Simulation summary

When tetragonal AgNPdSr$_2$ in P4/mmm, No. 123 is calculated with HSE03, the unit cell volume is 113.4 Å³ and the number of formula units Z is 1.

We ran GGA-PBEsol on tetragonal Ba$_4$BiOSb in I4mm, No. 107 and found that its unit cell volume (Z = 2) is 501.0 Å³.

When monoclinic MnO$_3$Sr$_2$ in C2/m, No. 12 is calculated with CHGNet 0.3.0 (machine-learned potential) (remark: doubtful: it relaxed to a cell whose proportions differ from the given one's by over 8%), the unit cell volume is 190.1 Å³ and the number of atoms in the cell is 12.

When NbWSnP in Imm2 is calculated with TM, the unit cell volume is 139.8 Å³ and the number of formula units Z is 2.

We ran MACE-MPA-0 (machine-learned potential) on ZrAgZnC2 in I-4m2 and found that its unit cell volume (10 atoms) is 192.3 Å³ and its volume per atom is 19.23 Å³.

When tetragonal BaO$_6$SrZr$_2$ in P4/mmm, No. 123 is calculated with rigid-ion Morse (force field), the unit cell volume is 145.8 Å³, the number of formula units Z is 1 and the volume per atom is 14.58 Å³.

We ran MACE-MPA-0 (machine-learned potential) on antiperovskite BInSc$_3$ and found that its unit cell volume is 100.6 Å³ and its number of formula units Z is 1.

We ran r²SCAN on Cr6B in Cmcm and found that its unit cell volume is 322.6 Å³ and its number of formula units Z is 4.

We ran r²SCAN on orthorhombic Cr$_2$NZn in Cmcm, No. 63 and found that its unit cell volume is 169.3 Å³ and its number of atoms in the cell is 16.

When Z phase (CrNNb) is calculated with PET-OMat-S (machine-learned potential), the unit cell volume is 68.11 Å³ and the number of atoms in the cell is 6.

When cubic perovskite sodium metaniobate is calculated with MACE-MPA-0+D3(BJ) (machine-learned potential), the unit cell volume (5 atoms) is 63.44 Å³.

We ran HSEsol on TmAgTe2 in R-3m and found that its unit cell volume (hexagonal axes) is 330.4 Å³ and its number of atoms in the cell is 12.